| Crystal | Space group | Functional | Result |
|---|---|---|---|
| CdBa | Pm-3m, cubic | r²SCAN | logarithmic average phonon frequency ω_log in r2SCAN 6.5 meV; λL (clean limit, r2SCAN) 52 nm; coherence length ξ of the defect-free superconductor calculated with the r2SCAN functional 1992 nm; electron–phonon coupling constant times mean square phonon energy 25 meV² |
| TlLi6Ge | P4/mmm, tetragonal | r²SCAN | logarithmic average phonon frequency ω_log in r2SCAN 10.4 meV; λL (clean limit, r2SCAN) 47 nm; coherence length ξ of the defect-free superconductor calculated with the r2SCAN functional 248 nm; r2SCAN superconducting gap anisotropy on the Fermi surface 47 %; λep⟨(ħω)²⟩ with the r²SCAN functional 308 meV²; thermodynamic critical field μ₀H_c(T = 0 K) 22 mT |
| Ga8In2Tl2Cu3 | I4/mmm, tetragonal | r²SCAN | logarithmic average phonon frequency ω_log in r2SCAN 6.6 meV; λL (clean limit, r2SCAN) 41 nm; coherence length ξ of the defect-free superconductor calculated with the r2SCAN functional 216 nm; r2SCAN superconducting gap anisotropy on the Fermi surface 37 %; λep⟨(ħω)²⟩ with the r²SCAN functional 107 meV² |
| CuNaH3 | I4/mcm, tetragonal | r²SCAN | logarithmic average phonon frequency ω_log in r2SCAN 82.9 meV; λL (clean limit, r2SCAN) 47 nm; coherence length ξ of the defect-free superconductor calculated with the r2SCAN functional 165 nm; r2SCAN superconducting gap anisotropy on the Fermi surface 28 %; λep⟨(ħω)²⟩ with the r²SCAN functional 4992 meV² |
| InTi2N | P6_3/mmc, hexagonal | r²SCAN | logarithmic average phonon frequency ω_log in r2SCAN 27.7 meV; London magnetic penetration depth of the defect-free crystal 70 nm; coherence length ξ of the defect-free superconductor calculated with the r2SCAN functional 324 nm; r2SCAN superconducting gap anisotropy on the Fermi surface 119 %; λep⟨(ħω)²⟩ with the r²SCAN functional 537 meV² |